According to r²SCAN+U+rVV10, CuMn5Cl12 (C2/m) has an electric field gradient V_zz at Cu of -18.0 ×10²¹ V/m², a η_Q(Cu) of 0.03, an abs(C_Q) for Cu of 95.5 MHz and a highest ν_NQR(Cu) of 47.8 MHz. At the r2SCAN level, V9Os3Ir2B22 (P-6m2, #187) shows a G of 216 GPa and an elastic modulus of 523 GPa. According to AM05, Ta7Ir (I4/mmm) has a computed E_g of 0.0 eV. At the HSE06 level, a F-for-O substitution (F_O) in La3AgO6 (P2/m, #10) (crystallographic site 2l, atomic coordinates 0.5, 0.25, 0.5) (remark: further charges may be stable) shows a charge-state transition level (0/+1) referenced to the VBM of 1.97 eV and a charge-state transition level (0/+1) under the CBM of 0.49 eV. At the r²SCAN+D3(BJ) level, a neutral At-site vacancy (V_At) (2-fold site) in HfAt4 (P-1, #2) (simulation box of 30 atoms) shows a net spin magnetization integrated over the cell of 1 μB and a highest spin magnetic moment among all atomic sites of 0.310 μB. According to MACE-MPA-0 (machine-learned potential), MoCo5 (Cmmm, #65) has a cell volume per atom of 11 Å³/atom. At the r2SCAN level, SrAcScO4 (I4mm, #107) shows a hole effective mass in the ab plane of 4.0 m0 and a c-axis hole effective mass of 1.0 m0. At the r2SCAN level, Zr3TiFe8 (R3m) shows an average QTAIM atomic volume of Zr of 14.4 Å^3, an average QTAIM atomic volume of Ti of 11.6 Å^3 and an average QTAIM atomic volume of Fe of 14.9 Å^3.